Calculated properties

Within DFT (r2SCAN), Ba2AuZnSn2 [P-6m2, hexagonal] is found to have an electrons per atom (filled shells, Sn 5s) of 1.7, a band centre from the Fermi level (filled shells, Sn 5s) of -6.89 eV, an electrons per atom (filled shells, Sn 5p) of 3.9 and a band centre from the Fermi level (filled shells, Sn 5p) of -1.51 eV.
NaFeCl4 [P2_12_12_1, orthorhombic] was studied in r²SCAN+U+rVV10, where its electrons per atom (filled shells, Fe 3d) equals 5.8, its band centre from the valence band top (filled shells, Fe 3d) equals -5.15 eV, its electrons per atom (filled shells, Cl 3p) equals 5.6 and its band centre from the valence band top (filled shells, Cl 3p) equals -1.33 eV.
Ho(C2O4)F·4H2O [C2/c, monoclinic] was studied in r²SCAN+rVV10, where its electrons per atom (filled shells, O 2p) equals 4.8, its band centre from the valence band top (filled shells, O 2p) equals -3.13 eV, its electrons per atom (filled shells, F 2p) equals 5.6 and its band centre from the valence band top (filled shells, F 2p) equals -2.76 eV.
Mg5AuGa4 [P4/mmm, tetragonal] was studied in DFT (r2SCAN), where its electrons per atom (filled shells, Au 5d) equals 9.8, its band centre from the Fermi level (filled shells, Au 5d) equals -5.20 eV, its electrons per atom (filled shells, Ga 4s) equals 1.6, its band centre from the Fermi level (filled shells, Ga 4s) equals -5.98 eV, its electrons per atom (filled shells, Ga 4p) equals 2.8 and its band centre from the Fermi level (filled shells, Ga 4p) equals -3.08 eV.
Ca3Ni8Pd [R-3m] was studied in DFT (r2SCAN), where its electrons per atom (filled shells, Ni 3d) equals 8.9, its band centre from the Fermi level (filled shells, Ni 3d) equals -1.80 eV, its electrons per atom (filled shells, Pd 4d) equals 9.5 and its band centre from the Fermi level (filled shells, Pd 4d) equals -3.37 eV.
ScAgAl [P-62m] was studied in DFT (r2SCAN), where its electrons per atom (filled shells, Sc 3d) equals 1.9, its band centre from the Fermi level (filled shells, Sc 3d) equals -1.91 eV, its electrons per atom (filled shells, Ag 4d) equals 9.7, its band centre from the Fermi level (filled shells, Ag 4d) equals -5.86 eV, its electrons per atom (filled shells, Al 3p) equals 2.6 and its band centre from the Fermi level (filled shells, Al 3p) equals -2.75 eV.
Ni3Ga2Al2 [R-3m, rhombohedral] was studied in DFT (r2SCAN), where its electrons per atom (filled shells, Al 3p) equals 2.3 and its band centre from the Fermi level (filled shells, Al 3p) equals -4.66 eV.
Within r²SCAN+U+rVV10, SrMn5Cl12 [C2/m] is found to have an electrons per atom (filled shells, Mn 3d) of 5.2, a band centre from the valence band top (filled shells, Mn 3d) of -2.86 eV, an electrons per atom (filled shells, Cl 3p) of 5.6 and a band centre from the valence band top (filled shells, Cl 3p) of -2.49 eV.
Within DFT (r2SCAN), Hf3Mn2In [P4/mmm, tetragonal] is found to have an electrons per atom (filled shells, Hf 5d) of 3.1, a band centre from the Fermi level (filled shells, Hf 5d) of -2.12 eV, an electrons per atom (filled shells, Mn 3d) of 6.0, a band centre from the Fermi level (filled shells, Mn 3d) of -1.29 eV, an electrons per atom (filled shells, In 5s) of 1.0 and a band centre from the Fermi level (filled shells, In 5s) of -6.47 eV.
Within DFT (r2SCAN), AcInO3 [Pnma] is found to have an electrons per atom (filled shells, In 5s) of 0.5, a band centre from the valence band top (filled shells, In 5s) of -4.67 eV, an electrons per atom (filled shells, In 5p) of 0.7, a band centre from the valence band top (filled shells, In 5p) of -2.67 eV, an electrons per atom (filled shells, Ac 6d) of 1.1 and a band centre from the valence band top (filled shells, Ac 6d) of -2.12 eV.
La2Ir2Au [Immm] was studied in DFT (r2SCAN), where its electrons per atom (filled shells, La 5d) equals 2.1, its band centre from the Fermi level (filled shells, La 5d) equals -2.98 eV, its electrons per atom (filled shells, La 4f) equals 0.2, its band centre from the Fermi level (filled shells, La 4f) equals -2.26 eV, its electrons per atom (filled shells, Ir 5d) equals 8.0 and its band centre from the Fermi level (filled shells, Ir 5d) equals -2.55 eV.
Rb2KIrO6 [Fm-3m, cubic] was studied in DFT (r2SCAN), where its electrons per atom (filled shells, O 2p) equals 4.8 and its band centre from the valence band top (filled shells, O 2p) equals -1.79 eV.
Ba6RhBi2 [P2_1/c, monoclinic] was studied in r²SCAN+rVV10, where its electrons per atom (filled shells, Ba 5p) equals 6.0, its band centre from the Fermi level (filled shells, Ba 5p) equals -14.43 eV, its electrons per atom (filled shells, Rh 4d) equals 9.1, its band centre from the Fermi level (filled shells, Rh 4d) equals -2.16 eV, its electrons per atom (filled shells, Bi 6s) equals 1.9 and its band centre from the Fermi level (filled shells, Bi 6s) equals -10.44 eV.
Ni2Sn2Sb [P2_1/m, monoclinic] was studied in DFT (r2SCAN), where its electrons per atom (filled shells, Ni 3d) equals 9.0, its band centre from the Fermi level (filled shells, Ni 3d) equals -2.11 eV, its electrons per atom (filled shells, Sn 5s) equals 1.6, its band centre from the Fermi level (filled shells, Sn 5s) equals -7.35 eV, its electrons per atom (filled shells, Sn 5p) equals 2.6 and its band centre from the Fermi level (filled shells, Sn 5p) equals -3.76 eV.
Within DFT (r2SCAN), Ba8In2Ge [C2/m] is found to have an electrons per atom (filled shells, Ba 5p) of 6.0, a band centre from the Fermi level (filled shells, Ba 5p) of -14.53 eV, an electrons per atom (filled shells, In 5s) of 1.7, a band centre from the Fermi level (filled shells, In 5s) of -4.86 eV, an electrons per atom (filled shells, In 5p) of 3.7 and a band centre from the Fermi level (filled shells, In 5p) of -0.79 eV.
Y2Cu3Al5 [Ibam] was studied in DFT (r2SCAN), where its electrons per atom (filled shells, Y 4d) equals 2.2, its band centre from the Fermi level (filled shells, Y 4d) equals -2.07 eV, its electrons per atom (filled shells, Cu 3d) equals 9.7, its band centre from the Fermi level (filled shells, Cu 3d) equals -3.66 eV, its electrons per atom (filled shells, Al 3p) equals 2.4 and its band centre from the Fermi level (filled shells, Al 3p) equals -2.97 eV.
Within DFT (r2SCAN), YUPt6 [P4/mmm, tetragonal] is found to have an electrons per atom (filled shells, Pt 5d) of 8.9 and a band centre from the Fermi level (filled shells, Pt 5d) of -3.31 eV.
V2(HPO4)3(PO4) [P1, triclinic] was studied in r²SCAN+U, where its electrons per atom (filled shells, V 3d) equals 2.9, its band centre from the valence band top (filled shells, V 3d) equals -4.32 eV, its electrons per atom (filled shells, H 1s) equals 0.4, its band centre from the valence band top (filled shells, H 1s) equals -8.58 eV, its electrons per atom (filled shells, P 3p) equals 1.0 and its band centre from the valence band top (filled shells, P 3p) equals -6.00 eV.
C4H4CuN3O3 [Pnma] was studied in r²SCAN+rVV10, where its electrons per atom (filled shells, N 2p) equals 2.8, its band centre from the valence band top (filled shells, N 2p) equals -6.88 eV, its electrons per atom (filled shells, H 1s) equals 0.6 and its band centre from the valence band top (filled shells, H 1s) equals -7.18 eV.
Within r²SCAN+rVV10, La2YScSe6 [P2_1/c, monoclinic] is found to have an electrons per atom (filled shells, La 5d) of 1.7, an electrons per atom (filled shells, La 4f) of 0.2, a band centre from the valence band top (filled shells, La 4f) of -1.45 eV, an electrons per atom (filled shells, Y 4d) of 1.8, an electrons per atom (filled shells, Sc 3d) of 1.6 and an electrons per atom (filled shells, Se 4p) of 4.7.
Within r²SCAN+rVV10, NaSrBiBr6 [P-31c, trigonal] is found to have an electrons per atom (filled shells, Bi 6s) of 2.0, a band centre from the valence band top (filled shells, Bi 6s) of -9.10 eV, an electrons per atom (filled shells, Bi 6p) of 2.0, an electrons per atom (filled shells, Br 4p) of 5.6 and a band centre from the valence band top (filled shells, Br 4p) of -1.18 eV.
PuOsB2 [Pnma, orthorhombic] was studied in DFT (r2SCAN), where its electrons per atom (filled shells, B 2p) equals 2.3 and its band centre from the Fermi level (filled shells, B 2p) equals -4.30 eV.
Within r²SCAN+rVV10, Cs2ScInI6 [Fm-3m, cubic] is found to have an electrons per atom (filled shells, Cs 5p) of 6.0, a band centre from the valence band top (filled shells, Cs 5p) of -8.56 eV, an electrons per atom (filled shells, Sc 3d) of 1.6, an electrons per atom (filled shells, In 5s) of 1.9, a band centre from the valence band top (filled shells, In 5s) of -2.78 eV and an electrons per atom (filled shells, In 5p) of 1.1.
Within r²SCAN+rVV10, Cs2GeOS2 [C2/m, monoclinic] is found to have an electrons per atom (filled shells, Cs 5p) of 6.0, a band centre from the valence band top (filled shells, Cs 5p) of -7.41 eV, an electrons per atom (filled shells, Ge 4s) of 0.9, a band centre from the valence band top (filled shells, Ge 4s) of -8.57 eV, an electrons per atom (filled shells, Ge 4p) of 1.6 and a band centre from the valence band top (filled shells, Ge 4p) of -4.77 eV.
Within DFT (r2SCAN), Mg2Ni2In [C2/c, monoclinic] is found to have an electrons per atom (filled shells, Ni 3d) of 9.0, a band centre from the Fermi level (filled shells, Ni 3d) of -1.61 eV, an electrons per atom (filled shells, In 5s) of 1.5, a band centre from the Fermi level (filled shells, In 5s) of -6.22 eV, an electrons per atom (filled shells, In 5p) of 3.1 and a band centre from the Fermi level (filled shells, In 5p) of -3.18 eV.
Within DFT (r2SCAN), MgMo2O7 [P2_1, monoclinic] is found to have an electrons per atom (filled shells, Mo 4d) of 3.4, a band centre from the valence band top (filled shells, Mo 4d) of -3.56 eV, an electrons per atom (filled shells, O 2p) of 4.8 and a band centre from the valence band top (filled shells, O 2p) of -1.93 eV.
Within DFT (r2SCAN), CoIrZnAl [F-43m, cubic] is found to have an electrons per atom (filled shells, Co 3d) of 8.0, a band centre from the Fermi level (filled shells, Co 3d) of -1.84 eV, an electrons per atom (filled shells, Ir 5d) of 8.4, a band centre from the Fermi level (filled shells, Ir 5d) of -3.04 eV, an electrons per atom (filled shells, Zn 3d) of 9.9 and a band centre from the Fermi level (filled shells, Zn 3d) of -7.36 eV.
Hf4FeNi [I422] was studied in DFT (r2SCAN), where its electrons per atom (filled shells, Hf 5d) equals 3.1, its band centre from the Fermi level (filled shells, Hf 5d) equals -1.83 eV, its electrons per atom (filled shells, Fe 3d) equals 6.9, its band centre from the Fermi level (filled shells, Fe 3d) equals -1.82 eV, its electrons per atom (filled shells, Ni 3d) equals 8.7 and its band centre from the Fermi level (filled shells, Ni 3d) equals -2.59 eV.
Within DFT (r2SCAN), TiSn2O6 [P4_2/mnm, tetragonal] is found to have an electrons per atom (filled shells, Ti 3d) of 1.9, a band centre from the valence band top (filled shells, Ti 3d) of -3.43 eV, an electrons per atom (filled shells, Sn 5s) of 0.6, a band centre from the valence band top (filled shells, Sn 5s) of -6.71 eV, an electrons per atom (filled shells, Sn 5p) of 0.8 and a band centre from the valence band top (filled shells, Sn 5p) of -4.15 eV.
Within DFT (r2SCAN), BiRhGeO6 [P-31c] is found to have an electrons per atom (filled shells, Ge 4s) of 0.6, a band centre from the Fermi level (filled shells, Ge 4s) of -7.85 eV, an electrons per atom (filled shells, Ge 4p) of 0.9, a band centre from the Fermi level (filled shells, Ge 4p) of -5.33 eV, an electrons per atom (filled shells, O 2p) of 4.9 and a band centre from the Fermi level (filled shells, O 2p) of -3.58 eV.
Within DFT (r2SCAN), Gd [Fm-3m, cubic] is found to have an electrons per atom (filled shells, Gd 5d) of 2.1, a band centre from the Fermi level (filled shells, Gd 5d) of -1.17 eV, an electrons per atom (filled shells, Gd 4f) of 7.0 and a band centre from the Fermi level (filled shells, Gd 4f) of -5.78 eV.
Within DFT (r2SCAN), Ni14CuGe [Amm2, orthorhombic] is found to have an electrons per atom (filled shells, Ni 3d) of 8.8, a band centre from the Fermi level (filled shells, Ni 3d) of -2.25 eV, an electrons per atom (filled shells, Cu 3d) of 9.7, a band centre from the Fermi level (filled shells, Cu 3d) of -3.35 eV, an electrons per atom (filled shells, Ge 4s) of 1.5 and a band centre from the Fermi level (filled shells, Ge 4s) of -10.12 eV.